Computed values

With r2SCAN with HSE06 band edges, we obtain for Al on Ge's site in Cd2SnGeP4 [I-4] (in the growth that favours it most) a formation energy with Fermi level at valence band top (charge +1) of 0.90 eV, a formation energy with Fermi level at valence band top (charge 0) of 0.90 eV and a formation energy with Fermi level at valence band top (charge -1) of 0.93 eV. Calculations on CsRbSe3Si [C2/m] with r2SCAN+rVV10 shifted to the HSE06 gap yield an onset of direct absorption at 1 per μm of 3.58 eV, a calculated onset above band gap of 0.51 eV, an onset of direct absorption at 10 per μm of 4.13 eV, a direct absorption at 589 nm of 0.00 per μm and an efficiency of an ideal solar cell 0.5 μm thick by direct absorption of 1.0 %. Calculations on Mg2Pt [I4/mcm] with r²SCAN yield a field gradient Vzz (Mg) of -2.47 ×10²¹ V/m², a field gradient's asymmetry (Mg) of 0.90, a quadrupole coupling size (Mg) of 11.9 MHz and a highest NQR line (Mg) of 3.20 MHz. Calculations on As7Cu9Mn3Nd2 [P-6] with r²SCAN yield a formation energy of -0.46 eV per atom. With r²SCAN, we obtain for P2PaPu [R-3m] a nearest neighbours (Pa–P) of 2.81 Å and a nearest neighbours (Pu–P) of 2.85 Å. With r²SCAN, we obtain for MnNi2Pt6 [C2/m] a quadrupole coupling size (Ni) of 18.6 MHz and a highest NQR line (Ni) of 9.37 MHz. With r2SCAN+rVV10, we obtain for Ba2MgPt [R3m] a field gradient Vzz (Mg) of 2.40 ×10²¹ V/m², a field gradient's asymmetry (Mg) of 0.00, a quadrupole coupling size (Mg) of 11.6 MHz and a highest NQR line (Mg) of 3.47 MHz. Calculations on Ru2ZnZr [P4/mmm] with r²SCAN yield a field gradient Vzz (Zr) of 0.34 ×10²¹ V/m², a field gradient's asymmetry (Zr) of 0.00, a quadrupole coupling size (Zr) of 1.43 MHz, a highest NQR line (Zr) of 0.428 MHz, a field gradient Vzz (Ru) of -7.08 ×10²¹ V/m² and a field gradient's asymmetry (Ru) of 0.30. With HSE06 + spin-orbit coupling, we obtain for holes in RbH2PO2 [Pnma] (remark: The holes are so heavy that they may hop rather than move in bands, which the calculation assumes) a Seebeck coefficient at 900 K (doping 1e+18 per cm³) of 821 μV/K, a Seebeck coefficient at 900 K (doping 1e+19 per cm³) of 622 μV/K, a Seebeck coefficient at 900 K (doping 1e+20 per cm³) of 423 μV/K and a Seebeck coefficient at 900 K (doping 1e+21 per cm³) of 221 μV/K. Calculations on Fe3TiV2 [P4/mmm] with r²SCAN yield a quadrupole coupling size (V) of 0.126 MHz and a highest NQR line (V) of 0.027 MHz. With r2SCAN+rVV10, we obtain for Ag16Hg8S24Se8Sn7V [Cm] a shear modulus of 12 GPa and a Young's modulus of 34 GPa. With HSE, we obtain for LiNb2O5 [Cmcm] a net magnetic moment of 0.00 μB per atom.